Calculated properties

orthorhombic Sc4Bi3Se (Cmmm) by DFT-r2SCAN → resistivity ρ at 300 K 33 μΩ-cm
tetragonal Mg3Au4Al (P4/mmm) by DFT-PBEsol → resistivity ρ at 300 K 9 μΩ-cm
tetragonal LaNi2GeAs (P4/nmm) by DFT-PBEsol → resistivity ρ at 300 K 23 μΩ-cm
rhombohedral La2Zn17 (R-3m) by DFT-r2SCAN → resistivity ρ at 300 K 20 μΩ-cm
rhombohedral GdAl3 (R-3m) by DFT-PBEsol → resistivity ρ at 300 K 21 μΩ-cm
cubic MgCo (Fd-3m) by DFT-PBEsol → resistivity ρ at 300 K 25 μΩ-cm
Zr2ZnIn (I4/mmm) by DFT-PBEsol → resistivity ρ at 300 K 22 μΩ-cm
cubic niobium (Im-3m) by DFT-PBEsol → resistivity ρ at 300 K 16 μΩ-cm [experiment: resistivity 12.5 μΩ cm (standard conditions)]
cubic Nb6IrAl (Pm-3), keeping the W6IrAl lattice by DFT-PBEsol → resistivity ρ at 300 K 55 μΩ-cm
tetragonal Y3PdCu2 (P4/mmm) by DFT-PBEsol → resistivity ρ at 300 K 26 μΩ-cm
hexagonal YPdSn (P-62m) by PBEsol + spin-orbit coupling → resistivity ρ at 300 K 32 μΩ-cm
tetragonal Ca4In2N (I4_1/amd) by DFT-r2SCAN → resistivity ρ at 300 K 41 μΩ-cm